Simulation summary

Task: estimate the r²SCAN result for Pd8Te in I4/mmm.
Answer: unscreened free-carrier plasma energy ħω_p 4.37 eV, minimum principal-axis bare plasma energy ħω_p,min 4.23 eV, −ε_1/ε_2 at 633 nm 0.77, solar-weighted absorptance of an optically thick sample 29 %, visible light transmittance of a 10 nm film 24 % and spectral width of the indefinite-permittivity range 0.00 eV

Q: What does r²SCAN give for the (010) surface of VW2MnB4 in Pmm2 (ending in VMnB2 over W2B2 and, on the other side, ending in W2B2 over VMnB2)?
A: The mean surface excess energy per unit area is 3.95 J/m2 and the isotropic part of the mean tensile surface stress is 2.4 N/m.

Task: estimate the r²SCAN result for Pd3MgCa2 in R-3m.
Answer: ε_2^inter(0.5 eV) 24, ε_2^inter(0.75 eV) 53, ε_2^inter(1 eV) 37, ε_2^inter(1.25 eV) 33, ε_2^inter(1.5 eV) 24 and ε_2^inter(2 eV) 10

Q: What does r²SCAN give for TaMnCu6Se8 in F-43m?
A: The mean vibrational wavenumber of the Cu sublattice is 134 cm^-1, the mean vibrational wavenumber of the Mn sublattice is 222 cm^-1, the mean vibrational wavenumber of the Ta sublattice is 158 cm^-1 and the mean vibrational wavenumber of the Se sublattice is 158 cm^-1.

Q: What does r2SCAN+rVV10 give for NiTe2/monolayer PtTe2?
A: The ideal work of separation (unrelaxed) is 0.394 J/m2, the sheet-to-surface distance is 3.082 Å, the work function Φ of the contact is 4.665 eV and the ΔE_vac on adding the sheet is -0.166 eV.

Task: estimate the r²SCAN result for ZnPd4Mg2Y in R-3m.
Answer: unscreened free-carrier plasma energy ħω_p 5.91 eV, minimum principal-axis bare plasma energy ħω_p,min 5.18 eV, first (lowest) plasmon energy 10.96 eV, −ε_1/ε_2 at 633 nm 0.66, solar-weighted absorptance of an optically thick sample 33 % and visible light transmittance of a 10 nm film 38 %

Task: estimate the r²SCAN result for AlCu2Ni6 in P4_2/mnm.
Answer: ΔH_f -0.13 eV per atom

Task: estimate the r2SCAN+rVV10 result for GaHgTeSeI in Cm.
Answer: ΔH_f -0.41 eV per atom

Q: What does TASK give for a neutral Cu interstitial (Cu_i) in high-pressure Ama2 LiBH4 (periodic cell with 48 atoms) (remark: doubtful)?
A: The net spin magnetization integrated over the cell is 0.998 Bohr magnetons.

Task: estimate the r2SCAN+rVV10 result for K2TlInBr4 in P2/m.
Answer: d_NN(K–Br) 3.25 Å, d_NN(In–Br) 3.31 Å and d_NN(Tl–Br) 3.32 Å

Task: estimate the r2SCAN+rVV10 result for Na3InPa2Te6 in C2/m.
Answer: principal component of the electric field gradient at the indium site 3.16 ×10²¹ V/m², In-site field-gradient asymmetry parameter 0.10, In quadrupolar coupling magnitude 59.0 MHz and highest ν_NQR(In) 9.82 MHz

Q: What does EAM (force field) give for Zr2Mg3 in R-3m (+1% biaxial strain parallel to (0001)) (remark: without LO-TO splitting)?
A: The top zone-centre optical mode is 271 cm^-1.

Task: estimate the GGA-PBEsol result for Hg2MgSTe2 in Cm (1.5 GPa).
Answer: mean atomic volume 29.6 A^3/atom

Q: What does r²SCAN give for Ni8SbP2 in C2/m?
A: The Fermi-level density of states is 0.45 per eV per atom.

Q: What does r2SCAN+rVV10 give for defect chalcopyrite Ga2MgSe4 (remark: without LO-TO splitting)?
A: The top zone-centre optical mode is 291 cm^-1.

Q: What does r²SCAN give for OsRu on amorphous HfO2 (remark: a learned potential made the glass)?
A: The work function of the separated electrode is 4.611 eV and the work of separation W_sep without relaxation is 2.113 J/m2.

Q: What does r2SCAN+U give for MoFe2Sr3O9 in P-3m1?
A: The bulk modulus B is 160 GPa.

Q: What does Boltzmann equation in the hybrid HSE06 give for Tl6ZnCs6Ge6 in R-3 (temperature: 300)?
A: The directionally averaged HSE06 κ_L at 300 K is 0.24 W m⁻¹ K⁻¹, the min. principal κ_L (300 K, BTE, HSE06) is 0.22 W m⁻¹ K⁻¹, the ratio of largest to smallest principal lattice thermal conductivity at 300 K from the phonon Boltzmann equation at the HSE06 level is 1.17, the phonon ⟨Γ/ω⟩ at 300 K (HSE06, BTE) is 6.31 % and the off-diagonal share of the lattice thermal conductivity at 300 K in an HSE06 BTE calculation is 25.43 %.

Q: What does r²SCAN give for Sr2In5Sn in I4mm?
A: The computed SOC-corrected band gap is 0.00 eV.

Q: What does r2SCAN+rVV10 give for Rh2SeSBr2 in Cm?
A: The m*_e (∥ layers) is 0.38 m_e, the m_e* (DOS) is 0.66 m_e, the conduction band effective density of states N_c at 300 K is 1.3e+19 cm⁻³, the energy separation to the next conduction band is 0.62 eV, the hole mass is 1.5 m_e and the hole mass m_h along the layers is 1.5 m_e.

Q: What does r²SCAN give for Cs2RaP2O6 in R-3m?
A: The principal component of the electric field gradient at the phosphorus site is -0.65 ×10²¹ V/m², the P-site field-gradient asymmetry parameter is 0.00, the principal component of the electric field gradient at the oxygen site is 7.20 ×10²¹ V/m², the O-site field-gradient asymmetry parameter is 0.25, the O quadrupolar coupling magnitude is 4.46 MHz and the highest ν_NQR(O) is 1.32 MHz.

Task: estimate the GGA-PBEsol result for Pt3RuZn in P2/c (2/2 superlattice).
Answer: ΔH_f -0.06 eV per atom

Q: What does HSE give for Ru2Si2O9 in Cm?
A: The computed band gap is 2.11 eV.

Q: What does r²SCAN give for the (100) surface of CuTiF6 in P-1 (ending in half a plane of Cu over F)?
A: The surface energy γ is 0.31 J/m2.